r2SCAN + spin-orbit coupling predicts that Ag2GaAlSe4 in I-4, No. 82 has a σ/τ at zero doping and T = 900 K of 0.0021 ×10¹⁸ per Ω m s.

r2SCAN meta-GGA predicts that Cs3TaO4(100) surface in I-42m, No. 121 (6.1 Å film) has a surface energy γ of 0.19 J/m².

r2SCAN meta-GGA predicts that PtAlO4 in I41md (at 300 K) has a 50% quantile of the κ_L-weighted phonon frequency distribution for a 100 nm grain size of 120 cm⁻¹ and a 90% quantile of the κ_L-weighted phonon frequency distribution for a 100 nm grain size of 260 cm⁻¹.

r2SCAN+U predicts that a random mixed crystal of LaVxCr1−xO3 (x = 0.25) in Pnma, No. 62 has an average sphere-integrated spin moment magnitude per Cr atom of 2.36 μB and an average sphere-integrated spin moment magnitude per V atom of 1.45 μB.